Ni$_5$O$_8$ (#166) / r2SCAN+U / Debye sound velocity 4.08 km s⁻¹ / max. P-wave velocity V$_P$ over all directions 7.90 km s⁻¹ / min. single-crystal sound speed (all directions) 3.00 km s⁻¹ / acoustic impedance Z (polycrystal) 34.9 MRayl / Cahill minimum thermal conductivity κ$_{min}$ at 300 K 1.34 W m-1 K-1
Ag2B2SeS3 (C2) / r2SCAN / Debye sound velocity 2.56 km s⁻¹ / max. P-wave velocity V$_P$ over all directions 5.43 km s⁻¹ / min. single-crystal sound speed (all directions) 1.92 km s⁻¹ / acoustic impedance Z (polycrystal) 25.4 MRayl / Cahill minimum thermal conductivity κ$_{min}$ at 300 K 0.74 W m-1 K-1